Crystal, Space group, Case, Method, Result
PbPt2Zr5, Cmcm, -, DFT (r2SCAN), atomic volume 21.2 A^3/atom
CsSrC2O6, C2/c, -, DFT (r2SCAN), average Bader volume of Cs 35.4 Å3; average Bader volume of Sr 17.3 Å3; average Bader volume of C 3.2 Å3; average Bader volume of O 17.8 Å3
UWB4, Cmmm, -, DFT (r2SCAN), per-axis rms displacement of U atoms from equilibrium at 0 K 0.024 angstrom; per-axis rms displacement of W atoms from equilibrium at 0 K 0.025 angstrom; per-axis rms displacement of B atoms from equilibrium at 0 K 0.053 angstrom
Pd2BaSb2(100) slab, P4/nmm, "outermost layer Pd2BaSb2, subsurface Pd2BaSb2", DFT (r2SCAN), surface energy γ 0.66 J/m^2